LiTlBa2Mg4W2O8(PO4)4 (C2) | r2SCAN | unit cell volume (76 atoms) 950.8 Å³ | volume per atom 12.51 Å³